{"formula": "a-Se-Sb-Ge (39 at.% Sb and 21 at.% Ge, balance Se)", "xc": "r²SCAN+rVV10", "remark": "a learned potential made the glass", "S_vib at T = 300 K [k_B per atom]": 5.21, "zero-point vibrational energy (ZPVE) [meV per atom]": 23.3}
{"formula": "VSe3", "sg": "P21/m, #11", "xc": "r²SCAN+rVV10", "ΔE_hull [meV per atom]": 48, "cohesive energy Ec [eV per atom]": 3.86, "density of states at the Fermi energy [per eV per atom]": 0.21, "Sommerfeld parameter γ from the bare DOS at EF [mJ/(mol K²)]": 1.92, "theoretical density [g/cm³]": 5.48}
{"formula": "NaTl", "sg": "Cmcm", "xc": "r2SCAN", "ΔE_hull [meV per atom]": 48, "cohesive energy Ec [eV per atom]": 1.70, "density of states at the Fermi energy [per eV per atom]": 0.47, "Sommerfeld parameter γ from the bare DOS at EF [mJ/(mol K²)]": 2.24, "theoretical density [g/cm³]": 6.41, "formation energy E_f calculated with spin–orbit coupling (SOC) [eV per atom]": -0.158, "experiment": "NaTl (B32, Fd-3m): formation enthalpy = -37.6 kJ/mol"}
{"formula": "Ag2CuPd8", "sg": "C2/m, #12", "xc": "r2SCAN", "ΔE_hull [meV per atom]": 16, "cohesive energy Ec [eV per atom]": 3.89, "density of states at the Fermi energy [per eV per atom]": 0.96, "Sommerfeld parameter γ from the bare DOS at EF [mJ/(mol K²)]": 25.0, "theoretical density [g/cm³]": 11.34}
{"formula": "Mn6Zn2CN", "sg": "P4/mmm", "xc": "r2SCAN", "ΔE_hull [meV per atom]": 0.0, "cohesive energy Ec [eV per atom]": 3.72, "density of states at the Fermi energy [per eV per atom]": 0.36, "Sommerfeld parameter γ from the bare DOS at EF [mJ/(mol K²)]": 8.5, "theoretical density [g/cm³]": 6.45}
{"formula": "gamma-manganese selenide (MnSe)", "xc": "r2SCAN", "constant-volume heat capacity (Cv, 50 K) [J/(mol K)]": 18.0, "constant-volume heat capacity (Cv, 100 K) [J/(mol K)]": 33.6, "constant-volume heat capacity (Cv, 200 K) [J/(mol K)]": 44.6, "constant-volume heat capacity (Cv, 298 K) [J/(mol K)]": 47.4, "constant-volume heat capacity (Cv, 600 K) [J/(mol K)]": 49.2, "constant-volume heat capacity (Cv, 1000 K) [J/(mol K)]": 49.6, "experiment": "MnSe (α (B1), Fm-3m): heat capacity = 51.04 J/(mol K) (298 K)"}
{"formula": "Ba2SiTe4", "sg": "P21/m, #11", "xc": "r²SCAN+rVV10", "constant-volume heat capacity (Cv, 50 K) [J/(mol K)]": 100.8, "constant-volume heat capacity (Cv, 100 K) [J/(mol K)]": 137.2, "constant-volume heat capacity (Cv, 200 K) [J/(mol K)]": 160.3, "constant-volume heat capacity (Cv, 298 K) [J/(mol K)]": 167.3, "constant-volume heat capacity (Cv, 600 K) [J/(mol K)]": 172.9, "constant-volume heat capacity (Cv, 1000 K) [J/(mol K)]": 173.6}
{"formula": "PdSnTe3S", "sg": "Cm, #8", "xc": "PBEsol+DMFT", "Sommerfeld parameter γ [mJ/(mol K²)]": 5.928}
{"formula": "Ru4CaB4", "sg": "P42/nmc, #137", "xc": "r2SCAN", "ΔE_hull [meV per atom]": 87, "cohesive energy Ec [eV per atom]": 6.12, "density of states at the Fermi energy [per eV per atom]": 0.79, "Sommerfeld parameter γ from the bare DOS at EF [mJ/(mol K²)]": 16.83, "theoretical density [g/cm³]": 7.78}
{"formula": "scheelite-type potassium periodate (KIO4)", "xc": "r2SCAN", "S_vib(50 K) [J/(mol K)]": 19.8, "S_vib(100 K) [J/(mol K)]": 56.4, "S_vib(200 K) [J/(mol K)]": 116.4, "S_vib(298 K) [J/(mol K)]": 160.2, "S_vib(600 K) [J/(mol K)]": 250.2, "S_vib(1000 K) [J/(mol K)]": 322.2, "experiment": "standard entropy = 176 J/(mol K) (298 K)"}
{"formula": "PdTiSc", "sg": "P-62m, #189", "case": "on the lattice of ScTiNi", "xc": "PBEsol+DMFT", "Sommerfeld parameter γ [mJ/(mol K²)]": 5.475}
{"formula": "MnIr2Al3", "sg": "P4/mmm", "xc": "r2SCAN", "ΔE_hull [meV per atom]": 64, "cohesive energy Ec [eV per atom]": 5.49, "density of states at the Fermi energy [per eV per atom]": 0.24, "Sommerfeld parameter γ from the bare DOS at EF [mJ/(mol K²)]": 3.42, "theoretical density [g/cm³]": 10.62, "formation energy E_f calculated with spin–orbit coupling (SOC) [eV per atom]": -0.764}
{"formula": "YScP2", "sg": "P4/mmm", "xc": "r2SCAN", "mean coefficient of linear thermal expansion at T = 300 K [ppm/°C]": 9.876, "Grüneisen γ(300 K)": 1.560, "Cp at 300 K [J/(mol K)]": 91.36, "entropy at 298.15 K [J/(mol K)]": 104.32}
{"formula": "Ni3Zr2", "sg": "Fdd2, #43", "xc": "r2SCAN", "ΔE_hull [meV per atom]": 54, "cohesive energy Ec [eV per atom]": 5.46, "density of states at the Fermi energy [per eV per atom]": 0.66, "Sommerfeld parameter γ from the bare DOS at EF [mJ/(mol K²)]": 7.75, "theoretical density [g/cm³]": 7.92, "experiment": "Ni3Zr2 (amorphous): density = 7.81 g/cm³"}
{"formula": "HfMoB2", "sg": "Amm2", "xc": "PBEsol+DMFT", "Sommerfeld parameter γ [mJ/(mol K²)]": 1.300}
{"formula": "Co4NiGe2", "sg": "R-3m, #166", "case": "+1.5% biaxial strain in the (0001) plane", "xc": "PBEsol+DMFT", "Sommerfeld parameter γ [mJ/(mol K²)]": 37.289}
{"formula": "TiWS2Te2", "sg": "P-6m2", "xc": "PBEsol+DMFT", "Sommerfeld parameter γ [mJ/(mol K²)]": 7.410}
{"formula": "Sc2TaIr5B2", "sg": "P4/mbm", "xc": "r2SCAN", "ΔE_hull [meV per atom]": 24, "cohesive energy Ec [eV per atom]": 7.28, "density of states at the Fermi energy [per eV per atom]": 0.28, "Sommerfeld parameter γ from the bare DOS at EF [mJ/(mol K²)]": 6.6, "theoretical density [g/cm³]": 14.89, "formation energy E_f calculated with spin–orbit coupling (SOC) [eV per atom]": -0.867}
{"formula": "NbAgCo4", "sg": "F-43m", "case": "on the lattice of NbAgCu4", "xc": "PBEsol+DMFT", "Sommerfeld parameter γ [mJ/(mol K²)]": 55.362}
{"formula": "V2NiTe6", "sg": "C2/m, #12", "xc": "r²SCAN+rVV10", "ΔE_hull [meV per atom]": 181, "cohesive energy Ec [eV per atom]": 3.58, "density of states at the Fermi energy [per eV per atom]": 0.32, "Sommerfeld parameter γ from the bare DOS at EF [mJ/(mol K²)]": 6.93, "theoretical density [g/cm³]": 6.80, "formation energy E_f calculated with spin–orbit coupling (SOC) [eV per atom]": -0.262}
{"formula": "Ir5CoMo2", "sg": "Amm2, #38", "xc": "r2SCAN", "ΔE_hull [meV per atom]": 21, "cohesive energy Ec [eV per atom]": 6.75, "density of states at the Fermi energy [per eV per atom]": 0.64, "Sommerfeld parameter γ from the bare DOS at EF [mJ/(mol K²)]": 12.00, "theoretical density [g/cm³]": 17.91, "formation energy E_f calculated with spin–orbit coupling (SOC) [eV per atom]": -0.293}
{"formula": "InNi2Dy2", "sg": "Cmmm, #65", "xc": "r2SCAN", "ΔE_hull [meV per atom]": 0.0, "density of states at the Fermi energy [per eV per atom]": 0.53, "Sommerfeld parameter γ from the bare DOS at EF [mJ/(mol K²)]": 6.20, "theoretical density [g/cm³]": 9.24}
{"formula": "NiAu2", "sg": "C2/m", "case": "(001) surface, 6.7 Å film", "xc": "PBEsol+DMFT", "Sommerfeld parameter γ [mJ/(mol K²)]": 22.554}
{"formula": "Mg17InAl11", "sg": "Cm", "xc": "r2SCAN", "ΔE_hull [meV per atom]": 9, "cohesive energy Ec [eV per atom]": 2.47, "density of states at the Fermi energy [per eV per atom]": 0.31, "Sommerfeld parameter γ from the bare DOS at EF [mJ/(mol K²)]": 21.5, "theoretical density [g/cm³]": 2.36}